Calculated properties

## Hf₂Sn (P6₃/mmc)
LDA+SOC results
remark: doubtful
density of states within about 0.2 eV of the Fermi energy: 0.468 states/eV per atom

## I41/amd CaCrO4(101) on F-43m InP(100)
r²SCAN+rVV10 results
interface separation energy: 0.730 J/m^2
d_min (film–substrate): 2.23 Å
interface dipole Δ: -1.24 eV

## YAlTeO6 (P312), (2-1-12) surface
r2SCAN results
surface formation energy: 1.4 J/m^2

## Nb₈NiPt₃ (C2/m)
PBEsol results
polycrystalline longitudinal elastic wave velocity v_l: 5.164 km/s
v_t (polycrystal): 2.476 km/s
Debye temperature derived from elastic moduli: 327.6 K

## KTlCdGeTe₄ (I222)
r²SCAN+rVV10 results
computed electronic band gap: 1.1 eV

## Pb3O5 (Cmce)
r2SCAN results
mean atomic volume: 15 Å^3/atom

## Ir4Ge5 (P-4c2)
r2SCAN results
electron effective mass: 0.60 m0

## IrPt₂Cu (R3̄m)
HSE06 results
computed electronic band gap: 0.0 eV

## orthorhombic SrHfO₃(001)/tetragonal BaTiO₃(110), coincidence cell 2
r²SCAN+rVV10 with HSE06 band edges results
VBO (film relative to the substrate): -0.237 eV
CBO (film relative to the substrate): 2.22 eV

## Ba₅InSi₂ (I4/mcm), neutral missing Si atom, 32-atom supercell, elemental reference states
HSE06 results
remark: doubtful: it includes the strain energy of another functional's geometry
defect formation energy: 1.3 eV

## L12 MnPt₃
r2SCAN results
logarithmic volume derivative of the magnetic moment: 0.42
bulk modulus B: 227 GPa

## CoInSn₂ (P2₁/m)
r2SCAN results
formation enthalpy: 0.1 eV atom⁻¹

## Hf₂Pt₃ (Cmcm)
r2SCAN results
average net Bader charge per Hf atom: 1.89 e
average net Bader charge per Pt atom: -1.26 e

## hexagonal Nb₃Te₄(101̄0) deposited on tetragonal AgInS₂(101)
r²SCAN+rVV10 results
remark: this method failed a lab check: work of separation
interface separation energy: 1.06 J/m^2

## MgAc₂NiO₆ (Fm3̄m), N atom occupying an O lattice site, substituted fraction x = 1/24
r2SCAN results
net spin magnetisation per cell: 1 Bohr magnetons
highest spin moment of any atom: 0.616 Bohr magnetons

## Nb3InSn (P21/m)
r2SCAN results
EFG tensor eigenvalue V_zz for In: -11.2 ×10²¹ V/m²
EFG asymmetry (In): 0.38
magnitude of C_Q(In): 209 MHz
highest pure quadrupole resonance frequency of indium: 34.4 MHz
EFG tensor eigenvalue V_zz for Sn: -12.7 ×10²¹ V/m²
EFG asymmetry (Sn): 0.94

## CsHgScSe₃ (Cmcm)
HSEsol results
static dielectric constant: 20

## CrBr2 (C2/m)
r²SCAN + SOC results
Cr orbital moment for magnetization along [1 0.13 −0.87]: -0.003 Bohr magnetons

## TlIn₃F₁₀ (Pmma)
r2SCAN results
computed direct band gap: 4.28 eV
computed E_g (with SOC): 4.27 eV

## K₄UO₅ (P1̄)
r2SCAN results
elastic stiffness C44: 24.9 GPa
elastic stiffness C55: 22.9 GPa
elastic stiffness C66: 19.9 GPa
elastic stiffness C14: 1.4 GPa
elastic stiffness C15: 5.2 GPa
elastic stiffness C16: 2.4 GPa

## Zr₃NiIr₂In₂Al (Amm2)
r2SCAN results
number of electrons in occupied 4d states per Zr atom: 3.0
band center ε_4d − E_F of occupied Zr states: -2.56 eV
number of electrons in occupied 3d states per Ni atom: 8.9
band center ε_3d − E_F of occupied Ni states: -1.95 eV
number of electrons in occupied 5d states per Ir atom: 8.0
band center ε_5d − E_F of occupied Ir states: -3.05 eV

## BiSbSe2Te (P21/m)
TM results
remark: doubtful: it includes the strain energy of another functional's geometry
formation enthalpy: -0.3 eV atom⁻¹

## Ge₅C₃ (P4̄3m)
PBEsol results
mean atomic volume: 14 Å^3/atom

## Ta₂O₅(111)/Ir(111) interface
r²SCAN+rVV10 results
remark: this method failed a lab check: a work of adhesion's change between two substrates
work of interfacial separation per unit area: 1.32 J/m^2
adhesion work (no more than twice the surface energy of the metal): 1.32 J/m^2
contact angle θ: 123 deg

## C₂₀H₆F₁₀N₂ (P1̄)
r²SCAN+rVV10 results
number of electrons in occupied 2p states per C atom: 2.4
normalized first moment of the occupied C 2p projected density of states about the VBM: -5.73 eV
number of electrons in occupied 1s states per H atom: 0.7
normalized first moment of the occupied H 1s projected density of states about the VBM: -6.09 eV
number of electrons in occupied 2p states per N atom: 3.5
normalized first moment of the occupied N 2p projected density of states about the VBM: -3.58 eV

## Sr₂IrAgAl₄ (Amm2)
r2SCAN results
remark: metallic, and in good metals electrons carry most of the heat
bulk-to-shear modulus ratio: 1.59
v_l: 4.36 km/s
transverse speed of sound: 2.55 km/s
average sound speed v_avg: 2.83 km/s
Θ_D: 297 K
minimum lattice thermal conductivity κ_min: 0.65 W/mK

## AgMnO₃ (Im3̄)
r2SCAN results
average spin moment per Mn atom including induced moments: 3.36 Bohr magnetons

## CdZnTe₂ (Cm), Te-on-Zn antisite defect, Wyck. 2a, frac. coords. 0.75 0 0.42
r²SCAN+rVV10 with HSE06 band edges results
zero-phonon energy for hole capture at a centre of charge -1: 0.95 eV
relaxation energy E_rel (hole capture, initial charge -1): 0.57 eV
average vibrational quantum for hole capture by a center of charge -1: 6 meV
lower-bound Huang-Rhys factor for capture of a hole by the defect with charge -1: 103.7
classical barrier height E_b for nonradiative h⁺ capture at q = -1: 0.06 eV

## ErCoSi (Pnma), (001) surface, ending in Er over Si
r2SCAN results
surface formation energy: 1.9 J/m^2

## HfZr₂Ru₃ (P4/mmm), ε_[001] = -3%, uniaxial
r2SCAN results
mean atomic volume: 17 Å^3/atom

## Ca₂MoSeO₈ (I4̄), under +5.4% shear between [110] and [001]
HSE06+BSE results
binding energy E_b of the lowest-energy direct exciton: 2.037 eV
photon energy of the first optically allowed exciton resonance: 4.813 eV
refractive index n at 589 nm with electron-hole interaction: 1.980

## FeBi₂ (I4/mcm)
r2SCAN results
elastic stiffness C11: 91.4 GPa
elastic stiffness C12: 48.2 GPa
elastic stiffness C13: 53.4 GPa
elastic stiffness C33: 113 GPa
elastic stiffness C44: 15.3 GPa
elastic stiffness C66: 19.8 GPa